Computed values

[vdW-DF-C09] (001)-oriented Mg₂LaY₂ surface [Cmcm], 8.2 Å thick film (remark: doubtful: it includes the strain energy of another functional's geometry): surface energy = 1.15 J/m²
[r²SCAN] (213̄0)-oriented TiSi₇C₈ surface [P3m1]: surface energy = 2.49 J/m²
[r²SCAN] (112̄0)-oriented Y₃Pd₂ surface [R3̄]: surface energy = 1.10 J/m²
[r²SCAN+rVV10] (101)-oriented AgZnGaTe₃ surface [C222₁]: surface energy = 0.41 J/m²
[LDA] BaCaCdAsBi [Cmc21], (110) surface, 8.9 Å film (remark: doubtful: it includes the strain energy of another functional's geometry): surface energy = 0.76 J/m²
[r²SCAN] UNi4Sn [F-43m], (110) surface, ending in half a plane of Ni over UNi2Sn: surface energy = 1.47 J/m²
[r²SCAN] (210)-oriented BaLaGaO₄ surface [P2₁2₁2₁]: surface energy = 1.01 J/m²
[r²SCAN] (110)-oriented Sr₂Ru₃O₈ surface [C2/m]: surface energy = 1.01 J/m²
[r²SCAN+rVV10] (022̄1)-oriented actinium nitride surface [R3m]: surface energy = 1.10 J/m²
[r²SCAN+rVV10] (102)-oriented LaB₂C₂ surface [P4/mbm]: surface energy = 1.95 J/m²
[r²SCAN] (101)-oriented Mg₂Si₂AsP₃ surface [C2]: surface energy = 0.87 J/m²
[r²SCAN+SOC] (110)-oriented Hf₂C surface [Fd3̄m], 8.1 Å thick film (remark: doubtful: it includes the strain energy of another functional's geometry): surface energy = 3.05 J/m²
[r²SCAN] SrCd(CO3)2 [R-3], (10-11) surface: surface energy = 0.61 J/m²
[r²SCAN] (110)-oriented low-temperature trilithium arsenate surface: surface energy = 0.55 J/m²
[r²SCAN+rVV10] (100)-oriented marcasite-type nickel diarsenide surface, 11.8 Å thick film (remark: doubtful: it includes the strain energy of another functional's geometry): surface energy = 1.56 J/m²
[r²SCAN+rVV10] (151)-oriented Ba₂Sn₂Bi surface [Cmmm]: surface energy = 0.53 J/m²
[r²SCAN+rVV10] (110)-oriented BaSn₃S₄ surface [P2₁/m]: surface energy = 0.45 J/m²
[r²SCAN+rVV10] (100)-oriented C₇H₂N₂S₂F₃ surface [P1̄]: surface energy = 0.14 J/m²
[HSE06] (100)-oriented LaIr₂SnSb surface [P4/nmm], 4.4 Å thick film (remark: doubtful: it includes the strain energy of another functional's geometry): surface energy = 0.96 J/m²
[r²SCAN] Sc4GaO [Cmcm], (041) surface (remark: perhaps lowered by a distortion): surface energy = 1.21 J/m²
[r²SCAN] (011)-oriented PbW₂O₈ surface [P2/c]: surface energy = 0.43 J/m²
[r²SCAN] (210)-oriented Mg₄Se₃S surface [P4̄3m]: surface energy = 0.89 J/m²
[MACE-MPA-0 (machine-learned potential)] (101)-oriented NbV₅W₄ surface [P4/mmm], 12.0 Å thick film: surface energy = 3.29 J/m²
[r²SCAN] (101̄1)-oriented Ba₂HfTaO₆ surface [P3̄m1]: surface energy = 1.41 J/m²
[r²SCAN] (101̄0)-oriented Zr₁₀Ga₆N surface [P3̄1m], outermost layer 2 Ga, subsurface 2 Zr: surface energy = 1.81 J/m²
[r²SCAN] (114)-oriented MgHgGe₂P₄ surface [I4̄]: surface energy = 0.81 J/m²
[r²SCAN] (112)-oriented NbReSi surface [Pnma]: surface energy = 2.16 J/m²
[r²SCAN+rVV10] (010)-oriented Cu₂CdSnTe₃Se surface [Cm]: surface energy = 0.61 J/m²
[r²SCAN] Si5C2N4 [P63cm], (11-20) surface: surface energy = 3.08 J/m²
[r²SCAN+rVV10] RhBi2 [P21/c], (11-1) surface: surface energy = 1.06 J/m²
[r²SCAN] (011)-oriented BaSiSe₂S surface [Pnma]: surface energy = 0.29 J/m²
[r²SCAN] (010)-oriented CrB-type calcium monosilicide surface: surface energy = 0.55 J/m²